First-principles data

## OsKCsO4 in I-4, No. 82
MACE-MPA-0 (machine-learned potential) results
cell volume V: 374.8 Å³
number of atoms in the cell: 14
volume per atom: 26.77 Å³

## ZnAuSc2Si2 in P-6m2, No. 187
SevenNet-0 (machine-learned potential) results
cell volume V (6 atoms): 106.5 Å³

## MoSeTe in P6_3mc, No. 186
MACE-MPA-0+D3(BJ) (machine-learned potential) results
cell volume V: 134.2 Å³
number of formula units Z: 2

## AlIn2GaP4 in P-42m
DFT-PBEsol results
cell volume V: 181.5 Å³
number of atoms in the cell: 8
volume per atom: 22.69 Å³

## CsCl-type YSb in Pm-3m
r2SCAN+rVV10 results
cell volume V: 54.24 Å³
number of atoms in the cell: 2
volume per atom: 27.12 Å³

## Nb11W in Immm
DFT-r2SCAN results
cell volume V: 427.4 Å³
number of formula units Z: 2

## Cu2LaLiSe3 in Pnma, No. 62
HSE06+D3 results
cell volume V (28 atoms): 530.3 Å³

## NaMnZrO4 in Imma
PBE+U results
cell volume V (Z = 4): 372.1 Å³
volume per atom: 13.29 Å³

## Li2Cs3SiAs3 in C2/m, No. 12
optB86b-vdW results
cell volume V (36 atoms): 1023 Å³

## AgFeO4Se in P-1, No. 2
r2SCAN+U+rVV10 results
cell volume V: 589.3 Å³
number of atoms in the cell: 42

## TiGe3O8 in P3m1, No. 156
MACE-MPA-0 (machine-learned potential) results
cell volume V: 266.7 Å³
number of atoms in the cell: 12
volume per atom: 22.23 Å³

## ZrZnIn2N4 in Pm, No. 6
SCAN+rVV10 results
cell volume V: 116.5 Å³
number of atoms in the cell: 8

## InRb2H5 in P4/mmm, No. 123
DFT-r2SCAN results
cell volume V: 156.1 Å³
number of formula units Z: 1

## SrNbNiAs2 in I-4m2
DFT-r2SCAN results
cell volume V (Z = 2): 208.5 Å³

## CuAgMg in Imma, No. 74
EAM (force field) results
cell volume V (12 atoms): 209.7 Å³

## KBiS2 in R-3m
DFT-PBEsol results
cell volume V (hexagonal axes): 319.2 Å³
number of formula units Z: 3
volume per atom: 26.60 Å³

## cadmium telluride in Cmc2_1, No. 36
DFT-PBE results
cell volume V (8 atoms): 287.5 Å³
volume per atom: 35.94 Å³

## Ti3Ga3Al2 in Pmmm
DFT-r2SCAN results
cell volume V (Z = 1): 124.6 Å³
volume per atom: 15.57 Å³

## Hg3SrGe in P4/mmm, No. 123
DFT-r2SCAN results
cell volume V: 257.8 Å³
number of atoms in the cell: 10
volume per atom: 25.78 Å³

## Ni8Sc in I4/mmm, No. 139
DFT-r2SCAN results
cell volume V (18 atoms): 204.8 Å³

## Pa4ThP5 in I4/m, No. 87
DFT-r2SCAN results
cell volume V: 454.8 Å³
number of formula units Z: 2
volume per atom: 22.74 Å³

## dimanganese phosphide in P-62m, No. 189
PW91 results
cell volume V (9 atoms): 105.9 Å³
volume per atom: 11.77 Å³

## Al5P2As3 in Imm2
GFN1-xTB (tight binding) results
cell volume V: 429.6 Å³
number of formula units Z: 2

## SnMg7 in P-6m2, No. 187
DFT (LDA) results
cell volume V: 174.0 Å³
number of atoms in the cell: 8